Ta₄FeCu intermetallic (space group P4/mcc, #124) by r2SCAN → formation energy 0.00 eV per atom
Sc₃Ir₂Sn intermetallic (space group P4/mmm, #123) by r2SCAN → formation energy -0.95 eV per atom